PET-OMat-S (machine-learned potential) run on NiPd2Fe3 (Imma, No. 74) finished: conventional cell volume (24 atoms) = 310.8 Å³, volume per atom = 12.95 Å³
r²SCAN run on IrFe (Cm, No. 8) finished: conventional cell volume = 159.2 Å³, number of atoms in the cell = 12, volume per atom = 13.27 Å³
r²SCAN run on BiSn2Co3VTaZr (Cm, No. 8) finished: conventional cell volume = 318.8 Å³, number of formula units Z = 2, volume per atom = 17.71 Å³
PET-MAD-S 1.6 (machine-learned potential) run on ZnSnSe2 (R-3m, No. 166) finished: conventional cell volume (hexagonal axes) = 272.0 Å³, number of formula units Z = 3
r²SCAN run on TlInO2 (Ima2) finished: conventional cell volume = 297.6 Å³, number of atoms in the cell = 16, volume per atom = 18.60 Å³
optB86b-vdW run on As2TeSeS (P21/c) finished: conventional cell volume (Z = 4) = 524.2 Å³
DFT-LDA run on Zr2Sc2InGa (P-6m2) finished: conventional cell volume = 120.8 Å³, number of formula units Z = 1
GGA-PBEsol run on Ta3W2 (C2/m, No. 12) finished: conventional cell volume (Z = 2) = 167.2 Å³
HSE run on RuW2Ti (Immm, No. 71) finished: conventional cell volume = 121.0 Å³, number of formula units Z = 2, volume per atom = 15.12 Å³
PET-OMAD-S (machine-learned potential) run on IrBO3 (R-3c, No. 167) finished: conventional cell volume (hexagonal axes) = 272.9 Å³, number of formula units Z = 6
GGA-PBE run on TlBa3O (Pm-3m, No. 221) finished: conventional cell volume = 168.9 Å³, number of atoms in the cell = 5, volume per atom = 33.78 Å³
r2SCAN+rVV10 run on MgBe2Te3 (Cmc21) finished: conventional cell volume = 616.1 Å³, number of formula units Z = 4, volume per atom = 25.67 Å³
HSE run on SnIn2CdN4 (I-42m, No. 121) finished: conventional cell volume (16 atoms) = 248.0 Å³
r²SCAN run on Co7Zr4Si6 (Im-3m, No. 229) finished: conventional cell volume = 455.6 Å³, number of formula units Z = 2, volume per atom = 13.40 Å³
GGA-PBEsol run on Mn3Nb2Ta (I4/mmm, No. 139) finished: conventional cell volume (24 atoms) = 332.4 Å³
TPSS run on Pt5Au (P4/mmm) finished: conventional cell volume (6 atoms) = 94.11 Å³
DFT-LDA run on Ca4NPTe (Cmcm, No. 63) finished: conventional cell volume (Z = 4) = 642.7 Å³, volume per atom = 22.95 Å³
AM05 run on bcc Co finished: conventional cell volume = 20.95 Å³, number of atoms in the cell = 2
r²SCAN run on CdK2Te2 (Ibam, No. 72) finished: conventional cell volume = 770.8 Å³, number of atoms in the cell = 20, volume per atom = 38.54 Å³
GGA-PBEsol run on In8Ge3 (C2/m, No. 12) finished: conventional cell volume = 511.8 Å³, number of atoms in the cell = 22, volume per atom = 23.26 Å³
GGA-PBEsol run on Pb9Te2Se (C2/m) (remark: doubtful: it relaxed to a cell whose proportions differ from the given one's by over 8%) finished: conventional cell volume (Z = 2) = 750.5 Å³
GGA-PBEsol run on Zr2IrCo3Si4 (P-4m2) finished: conventional cell volume (Z = 1) = 137.1 Å³, volume per atom = 13.71 Å³
GGA-PBEsol run on SrInCuS2Se (Cmcm) finished: conventional cell volume = 513.5 Å³, number of formula units Z = 4, volume per atom = 21.40 Å³
GGA-PBEsol run on NbW3Si8 (Cmmm) finished: conventional cell volume = 326.8 Å³, number of formula units Z = 2
BEEF-vdW run on NiRu3Zr2 (R-3m, No. 166) finished: conventional cell volume (hexagonal axes) = 289.6 Å³, number of atoms in the cell = 18
r²SCAN run on W2CsO6 (Fd-3m, No. 227) finished: conventional cell volume (72 atoms) = 1103 Å³
PET-OMat-S (machine-learned potential) run on V5Pd2 (I4/mmm) finished: conventional cell volume = 196.0 Å³, number of formula units Z = 2
r²SCAN run on FeCsO2 (I-42d, No. 122) finished: conventional cell volume = 293.6 Å³, number of atoms in the cell = 16
HSE run on Ca3PClI2 (P4/mmm, No. 123) finished: conventional cell volume (7 atoms) = 221.0 Å³, volume per atom = 31.58 Å³
DFT-LDA run on Cr2Te3 (R-3, No. 148) finished: conventional cell volume (hexagonal axes, 30 atoms) = 653.3 Å³
DFT-LDA run on Ag3Na3Sb2 (R-3m, No. 166) finished: conventional cell volume (hexagonal axes) = 570.2 Å³, number of atoms in the cell = 24
DFT-LDA run on SnPbSSe (R3m, No. 160) finished: conventional cell volume (hexagonal axes) = 300.7 Å³, number of atoms in the cell = 12, volume per atom = 25.06 Å³